Computed values

HSE06 with spin–orbit coupling run on BaP2 (space group P21/c) finished: undoped conductivity over relaxation time (best conducting, 600 K) = 0.00016 ×10¹⁸ per Ω m s, undoped conductivity over relaxation time (best conducting, 900 K) = 0.011 ×10¹⁸ per Ω m s, undoped conductivity over relaxation time (second, 600 K) = 9.4e-05 ×10¹⁸ per Ω m s, undoped conductivity over relaxation time (second, 900 K) = 0.0069 ×10¹⁸ per Ω m s, undoped conductivity over relaxation time (third, 600 K) = 7e-05 ×10¹⁸ per Ω m s, undoped conductivity over relaxation time (third, 900 K) = 0.0051 ×10¹⁸ per Ω m s
r2SCAN with spin–orbit coupling run on Sr5Sn3 (space group I4/mcm) (remark: The undoped crystal's own electrons and holes change the coefficient by 10 μV/K or more up to 10²¹ per cm³ at 300 K, up to 10²¹ at 600 K and up to 10²¹ at 900 K, and the second set's often at heavier doping and lower temperature too. Those values, of which some even have their sign reversed, hang on the overlap, and on giving electrons and holes the same relaxation time. r2SCAN can close a real gap. HSE06 gives these bands no gap) finished: undoped conductivity over relaxation time (a, 300 K) = 8.0 ×10¹⁸ per Ω m s, undoped conductivity over relaxation time (a, 600 K) = 14 ×10¹⁸ per Ω m s, undoped conductivity over relaxation time (a, 900 K) = 20 ×10¹⁸ per Ω m s, undoped conductivity over relaxation time (c, 300 K) = 5.7 ×10¹⁸ per Ω m s, undoped conductivity over relaxation time (c, 900 K) = 8.8 ×10¹⁸ per Ω m s
r2SCAN with spin–orbit coupling run on rhombohedral Ba3Al3P5 (space group #167) finished: undoped conductivity over relaxation time (900 K) = 0.00013 ×10¹⁸ per Ω m s
r2SCAN with spin–orbit coupling run on triclinic Sr4ZrN4 (space group #2) (remark: The undoped crystal's own electrons and holes change the coefficient by 10 μV/K or more up to 10¹⁸ per cm³ at 900 K, and the second set's often at heavier doping and lower temperature too. Those values hang on the gap, and on giving electrons and holes the same relaxation time. r2SCAN usually makes a gap too narrow. HSE06 gives these bands a gap of 1.76 eV) finished: undoped conductivity over relaxation time (900 K) = 0.0036 ×10¹⁸ per Ω m s
HSE06 with spin–orbit coupling run on HfPdSi (space group Pnma) finished: undoped conductivity over relaxation time (c, 300 K) = 14 ×10¹⁸ per Ω m s, undoped conductivity over relaxation time (c, 600 K) = 19 ×10¹⁸ per Ω m s, undoped conductivity over relaxation time (c, 900 K) = 26 ×10¹⁸ per Ω m s
hybrid DFT (HSE06) run on cubic PrRh3C (space group #221) finished: undoped conductivity over relaxation time (300 K) = 170 ×10¹⁸ per Ω m s, undoped conductivity over relaxation time (600 K) = 170 ×10¹⁸ per Ω m s, undoped conductivity over relaxation time (900 K) = 170 ×10¹⁸ per Ω m s
r2SCAN with spin–orbit coupling run on AgCuZnSnTe4 (space group I-4) (remark: The undoped crystal's own electrons and holes change the coefficient by 10 μV/K or more up to 10²⁰ per cm³ at 300 K, up to 10²⁰ at 600 K and up to 10²⁰ at 900 K, and the second set's often at heavier doping and lower temperature too. Those values, of which some even have their sign reversed, hang on the overlap, and on giving electrons and holes the same relaxation time. r2SCAN can close a real gap. HSE06 gives these bands a gap of 0.24 eV) finished: undoped conductivity over relaxation time (300 K) = 5.3 ×10¹⁸ per Ω m s, undoped conductivity over relaxation time (600 K) = 7.5 ×10¹⁸ per Ω m s, undoped conductivity over relaxation time (900 K) = 11 ×10¹⁸ per Ω m s
HSE06 with spin–orbit coupling run on orthorhombic BaSn2O3 (space group #74) finished: undoped conductivity over relaxation time (600 K) = 3.2e-05 ×10¹⁸ per Ω m s, undoped conductivity over relaxation time (900 K) = 0.0036 ×10¹⁸ per Ω m s
r2SCAN with spin–orbit coupling run on rhombohedral CaBiO3 (space group #146) (remark: The undoped crystal's own electrons and holes change the coefficient by 10 μV/K or more up to 10¹⁹ per cm³ at 900 K, and the second set's often at heavier doping and lower temperature too. Those values hang on the gap, and on giving electrons and holes the same relaxation time. r2SCAN usually makes a gap too narrow. HSE06 gives these bands a gap of 1.66 eV) finished: undoped conductivity over relaxation time (a, 600 K) = 0.00036 ×10¹⁸ per Ω m s, undoped conductivity over relaxation time (a, 900 K) = 0.021 ×10¹⁸ per Ω m s, undoped conductivity over relaxation time (c, 600 K) = 0.00045 ×10¹⁸ per Ω m s, undoped conductivity over relaxation time (c, 900 K) = 0.026 ×10¹⁸ per Ω m s
r2SCAN with spin–orbit coupling run on mixed-valence perovskite CsAuBr3 (remark: The undoped crystal's own electrons and holes change the coefficient by 10 μV/K or more up to 10¹⁹ per cm³ at 600 K and up to 10¹⁹ at 900 K, and the second set's often at heavier doping and lower temperature too. Those values hang on the gap, and on giving electrons and holes the same relaxation time. r2SCAN usually makes a gap too narrow. HSE06 gives these bands a gap of 0.72 eV) finished: undoped conductivity over relaxation time (a, 300 K) = 0.0047 ×10¹⁸ per Ω m s, undoped conductivity over relaxation time (a, 600 K) = 0.54 ×10¹⁸ per Ω m s, undoped conductivity over relaxation time (a, 900 K) = 3.1 ×10¹⁸ per Ω m s, undoped conductivity over relaxation time (c, 300 K) = 0.00026 ×10¹⁸ per Ω m s, undoped conductivity over relaxation time (c, 600 K) = 0.031 ×10¹⁸ per Ω m s, undoped conductivity over relaxation time (c, 900 K) = 0.18 ×10¹⁸ per Ω m s
HSE06 with spin–orbit coupling run on Cu3AsO4 (space group P-43m) finished: undoped conductivity over relaxation time (300 K) = 0.0036 ×10¹⁸ per Ω m s, undoped conductivity over relaxation time (600 K) = 0.31 ×10¹⁸ per Ω m s
r2SCAN with spin–orbit coupling run on AgCu2VSe4 (space group P-42m) (remark: The undoped crystal's own electrons and holes change the coefficient by 10 μV/K or more up to 10¹⁹ per cm³ at 900 K, and the second set's often at heavier doping and lower temperature too. Those values hang on the gap, and on giving electrons and holes the same relaxation time. r2SCAN usually makes a gap too narrow. HSE06 gives these bands a gap of 1.59 eV) finished: undoped conductivity over relaxation time (600 K) = 0.0033 ×10¹⁸ per Ω m s, undoped conductivity over relaxation time (900 K) = 0.098 ×10¹⁸ per Ω m s